Computed values

Cu2TaTi [Pmmm, orthorhombic] | revPBE | volume of the unit cell (Z = 1): 59.70 Å³
HfSi6CGe6 [Cm, monoclinic] | r²SCAN | unit cell volume (28 atoms): 545.5 Å³
Co3S4 [C2/m, monoclinic] | r²SCAN+rVV10 | cell volume V: 200.6 Å³ | number of formula units Z: 2 | volume per atom: 14.33 Å³
HgCd3SeS3 [P1, triclinic] | MACE-MPA-0 (machine-learned potential) | volume of the unit cell: 439.2 Å³ | number of atoms in the cell: 16
Al5NAsP2Sb [Cm, monoclinic] | HSE06 | conventional cell volume: 396.0 Å³ | number of formula units Z: 2
γ-CuBr [F-43m, cubic] | MS0 | unit cell volume: 180.8 Å³ | number of formula units Z: 4
Ga2Au [Cmce, orthorhombic] | r²SCAN | conventional cell volume (Z = 8): 450.4 Å³ | volume per atom: 18.77 Å³
CuCoMn4S8 [F-43m] | r²SCAN | unit cell volume: 969.9 Å³ | number of atoms in the cell: 56 | volume per atom: 17.32 Å³